Simulation summary

Task: estimate the DD-RSH-CAM result for Cu replacing C (Cu_C) in Si2(CN2)N2 (Aea2).
Answer: zero phonon line (hole capture at charge -1) 3.85 eV, mean phonon energy (hole capture at charge -1) 60 meV and emission width at 300 K (hole capture at charge -1) 0.83 eV

Q: What does r2SCAN give for Sc4Au3In (R-3m)?
A: The volume is 20.1 Å³ per atom.

Q: What does r2SCAN give for Pd4Cu2Ag (R-3m)?
A: The formation energy is -0.05 eV per atom.

Task: estimate the r2SCAN+rVV10 result for C2H5Li2NO6S (Pna21).
Answer: electron mass (along b) 2.8 m_e and electron mass (along c) 3.8 m_e

Q: What does HSE06 with spin-orbit coupling give for HgSnS (P21/m)?
A: The narrowing of HSE06's band gap by spin-orbit coupling is 0.00 eV and the band gap by HSE06 without spin-orbit coupling is 0.00 eV.

Q: What does r2SCAN give for Zr4InC2Te (P-6m2)?
A: The unscreened plasma energy of free electrons is 3.04 eV, the least unscreened plasma energy over polarisations is 1.83 eV, the lowest plasmon is 17.70 eV, the sunlight absorbed by an opaque piece is 48 %, the daylight through a 10 nm film is 31 % and the width of hyperbolic range is 0.00 eV.

Task: estimate the HSE06 result for Cs2MgTe2 (Ibam).
Answer: calculated least direct gap 3.38 eV, calculated band gap with spin-orbit coupling 3.08 eV and calculated least direct gap with spin-orbit coupling 3.18 eV

Q: What does r2SCAN give for V6MoCr (Cmmm)?
A: The quadrupole coupling size (Cr) is 1.01 MHz and the highest NQR line (Cr) is 0.512 MHz.